First-principles data

Crystal, Space group, System, Method, Remark, Result
NbWS3Se, Pm, "2D sheet, 2 layers", rVV10, -, cleavage energy E_cl 0.5 J m⁻²
La5Ge2Bi2, Cmce, -, r2SCAN+rVV10, -, ρλ product along the least favorable axis 51.4 ×10⁻¹⁶ Ω m²; current spin polarization 48 %
Y2RhPtSi4, Amm2, -, r2SCAN, -, avg. Bader vol. (Y) 15.3 Å^3; avg. Bader vol. (Rh) 21.6 Å^3; avg. Bader vol. (Pt) 25.5 Å^3; avg. Bader vol. (Si) 16.3 Å^3
Ag2CuRhO4, P2/m, -, r2SCAN, -, "relative change in magnetic moment per unit volumetric strain, (dM/M)/(dV/V) 0.02; incompressibility K 149 GPa"
Nb2CoIrNi8, P-4m2, -, SevenNet-l3i5 (machine-learned potential), -, average volume per atom 12 Å^3/atom
ZnV2O6, Pbcn, (310) face, r2SCAN, -, γ_surf 0.6 J m⁻²
nickel monoaluminide (110) in contact with rutile-structured tin dioxide (100), -, -, r2SCAN+rVV10, the interface didn't stay intact, interfacial separation 0.78 Å
BaSn2O3, Cmcm, -, r2SCAN with spin–orbit coupling, -, valence-band spin splitting 0.00 meV; k-linear spin-splitting coefficient of the valence band 0.00 eV Å; CB spin splitting 0.00 meV; linear spin-splitting coefficient of the conduction band 0.00 eV Å
La3MgAlS7, P6_3, "(10-10) face, S termination above S and La", r2SCAN, -, γ_surf 0.8 J m⁻²
Cs3In13As10, R3m, "temperature: 600, bands: hse06, carriers: holes, doping: 19", "AMSET without the carriers' screening of phonons (r2SCAN's bands fitted to HSE06's, with spin-orbit coupling)", -, "μ_h (AMSET, 600 K) 22 cm2/V·s; μ_h (AMSET, 600 K, second-best axis) 22 cm2/V·s; fraction of hole scattering due to polar phonons in the pure crystal at 600 K 94 %; polar optical phonon scattering rate of holes in the pure crystal at 600 K 80.6 per ps; μ_p from AMSET at 600 K and 10¹⁹ holes/cm³ 17 cm2/V·s; σ (p = 10¹⁹ cm⁻³, 600 K, AMSET) 28 S/cm"
Cs4MnAs2Cl12, R-3m, -, HSE06, -, largest absolute integrated magnetization in any Mn atomic sphere 4.46 μB
CdAl2O4, P2_1/m, "+2% biaxial strain in the (001) plane, other dimensions held", PBEsol, -, electron effective mass m* 0.32 mₑ
Al2GeSe, I-42d, Ge antisite on the Se site, r2SCAN with HSE06 band edges, further charges may be stable, full width at half maximum of the emission band at 300 K for hole capture at charge -2 0.23 eV
kesterite Cu2MnGeS4, -, -, PBEsol, -, average volume per atom 18 Å^3/atom
SrCaMgAsP, Cmc2_1, -, r2SCAN, -, "Hill shear modulus 33.21 GPa; VRH-averaged elastic modulus E 80.72 GPa; ν_VRH 0.215; longitudinal sound velocity v_l (polycrystalline) 5.235 km/s; speed of sound (shear waves, polycrystal) 3.153 km/s"
Ti3ZnN, Cmcm, (010) face, r2SCAN, -, WF 4.0 eV